First-principles data

Formula & Symmetry & Case & Method & Result \\
\hline
CoCs₂RhS₄ & No. 70 & - & r²SCAN+rVV10 & mean atomic volume 28.0 Å³/atom \\
Bi₃Cd₄Rb & No. 123 & - & TM & mean atomic volume 31.5 Å³/atom \\
CsO₈P₂Sb & No. 147 & hole carriers & r²SCAN+SOC & S at carrier concentration 1e+18 cm⁻³ and T = 300 K 734 uV/K; S at carrier concentration 1e+19 cm⁻³ and T = 300 K 536 uV/K; S at carrier concentration 1e+20 cm⁻³ and T = 300 K 341 uV/K; S at carrier concentration 1e+21 cm⁻³ and T = 300 K 162 uV/K \\
LuFe2B2 & I4/mmm & - & r²SCAN & local magnetic moment on Lu -0.06 μ_B; local magnetic moment on Fe 1.88 μ_B; local magnetic moment on B -0.12 μ_B \\